Computed values

compound  space group  theory  result
GaAlAsSb  C2/m, monoclinic  PET-OMAD-S (machine-learned potential)  cell volume 161.9 Å³; number of formula units Z 2; volume per atom 20.24 Å³
bcc Pb  -  LDA  conventional cell volume 57.59 Å³; number of atoms in the cell 2
SnGe2SiO8  P2/m  r²SCAN  unit-cell volume 114.9 Å³; number of formula units Z 1
Ga5As4Sb  Cm  MACE-MPA-0 (machine-learned potential)  unit cell volume 495.9 Å³; number of atoms in the cell 20; volume per atom 24.80 Å³
barium tin fluoride BaSnF6  P6_3/mmc, hexagonal  PBE  unit cell volume 386.2 Å³; number of atoms in the cell 16
VW2CP  Cmcm, orthorhombic  r²SCAN  cell volume V 246.4 Å³; number of atoms in the cell 20
Cr2GaGe  P4/nmm  r²SCAN  cell volume V 244.8 Å³; number of atoms in the cell 16
barium osmium silicide BaOs2Si2  I4/mmm, tetragonal  r²SCAN  volume of the unit cell (Z = 2) 204.8 Å³; volume per atom 20.48 Å³